Calculated properties

r2SCAN+U run on triclinic MgMnV5O12 in P1 finished: magnitude of CQ(Mn) = 33.6 MHz, highest zero-field quadrupole resonance frequency of the Mn nuclei = 9.45 MHz
r2SCAN meta-GGA run on TiFe2 in P63/mmc finished: max. atomic moment = 2.52 μ_B, volume magnetization μ0M = 1.00 T, abs((N_↑ − N_↓)/(N_↑ + N_↓)) at EF = 4 %
r2SCAN meta-GGA run on rhombohedral BaNiIr2 in R-3m, recoil-free γ-ray resonance absorption by iridium-193 finished: iridium isomer shift referenced to metallic iridium = 1.93 mm/s
r2SCAN+U run on rhombohedral FeNb3(PO4)6 in R3 finished: elastic stiffness constant C15 = -1.8 GPa
r2SCAN meta-GGA run on trigonal Pt2HfO6 in P-31m finished: electron mass m* in the basal (ab) plane = 1.3 m_0, electron effective mass me* along the c direction = 0.72 m_0
HSE06 hybrid DFT run on orthorhombic CrMoO4 in Cmmm finished: computed energy band gap = 0.82 eV
r2SCAN+U run on orthorhombic Mn2OF3 in Cmcm finished: mean Mn Bader volume = 8.9 Å^3, mean O Bader volume = 14.2 Å^3, mean F Bader volume = 13.4 Å^3
r2SCAN+rVV10 run on triclinic C27H20Br2O3 in P1 finished: dE_g/dP = -44.7 meV/GPa, computed bandgap volume deformation potential αV = 0.54 eV, computed direct-gap volume deformation potential aV = 0.54 eV, inverse volume compressibility = 12.0 GPa
r2SCAN meta-GGA run on rhombohedral Ag3WO3F3 in R3 finished: E_above_hull = 0.0 meV per atom, E_coh = 4.42 eV/atom, ρ = 7.25 g/cc, spin-orbit-corrected formation energy per atom = -1.642 eV/atom
r2SCAN meta-GGA run on tetragonal SrPdPtSn2 in I-4m2 finished: ⟨q_Bader⟩(Sr) = 1.46 e, ⟨q_Bader⟩(Pd) = -0.70 e, ⟨q_Bader⟩(Pt) = -1.16 e, ⟨q_Bader⟩(Sn) = 0.21 e
r2SCAN+rVV10 run on NaCl-type gadolinium bismuthide finished: magnetic moment = 0.00 Bohr magnetons per atom
GGA-PBEsol run on triclinic Cd2Zn4TeSSe4 in P1 finished: computed energy band gap = 0.80 eV
r2SCAN+rVV10 run on ZrTe1.5S1.5 in P21/m, random mixed crystal finished: formation energy = -1.07 eV/atom
r2SCAN meta-GGA run on tetragonal BaMgRuIn2 in P4/mmm finished: electric field gradient (EFG) Vzz at indium nuclei = -30.9 ×10²¹ V/m², η of the EFG at In = 0.33, magnitude of CQ(In) = 577 MHz, highest zero-field quadrupole resonance frequency of the In nuclei = 95.4 MHz
r2SCAN+rVV10 run on orthorhombic Ba3Au4Sb4 in Immm finished: formation energy = -0.81 eV/atom
r2SCAN meta-GGA run on trigonal LaYO2(CN2) in P3m1, T = 300 K finished: grain-interior phonon thermal conductivity parallel to a at 100 nm grain size = 4.7 W/(m·K), intragranular κ_lat along the b axis (grain size 100 nm) = 4.7 W/(m·K), phonon thermal conductivity in the c direction inside one 100 nm grain = 2.6 W/(m·K)
r2SCAN meta-GGA run on Zr9Re4P in P63/mmc, (21-30) surface finished: E_surf = 1.97 J/m²
r2SCAN meta-GGA run on LaNb7O19 in P321 finished: vibrational frequency with the highest IR intensity = 151 cm^-1, integrated intensity of the strongest infrared absorption band = 4646 km/mol, total infrared intensity = 58650 km/mol, largest ωLO among the polar modes = 976 cm^-1
r2SCAN meta-GGA run on trigonal BaSbAsO6 in P312, pressure: 4 GPa finished: lowest ω_opt(Γ) (< 0 if imaginary) = 104.6 cm^-1
G0W0 with spin-orbit coupling run on tetragonal PbTi2SnO6 in P4mm finished: computed energy band gap = 2.60 eV
r2SCAN meta-GGA run on glassy Ge29Si28Te43 (remark: a learned potential made the glass) finished: low-frequency dielectric constant = 17.192
r2SCAN+rVV10 run on Hg2Cr2TaSe6 in C2/m finished: DOS at the Fermi level (SOC included) = 0.32 per eV per atom
r2SCAN meta-GGA run on SrPdCuIn in R3m (remark: metallic, and in good metals electrons carry most of the heat) finished: ratio of bulk to shear moduli (K/G) = 2.35, longitudinal sound velocity vL = 3.57 km s⁻¹, transverse sound velocity = 1.86 km s⁻¹, mean sound speed = 2.08 km s⁻¹, TD = 216 K, minimum lattice thermal conductivity κ_min = 0.49 W/(m·K)
r2SCAN meta-GGA run on (101) tetragonal Fe6SnSi surface in P4/mmm, Fe termination above 2 Fe finished: work function Φ = 3.87 eV